Calculated properties

## monoclinic barium tin sulfide BaSn5S6 (P21), temperature: 600, bands: hse06, carriers: holes, doping: 19
perturbation theory (r2SCAN) results
electronic dielectric constant supplied to AMSET: 10.5

## rhombohedral BiSiTe3 (R-3), temperature: 600, bands: hse06, carriers: holes, doping: 19
perturbation theory (r2SCAN) results
electronic dielectric constant supplied to AMSET: 13.1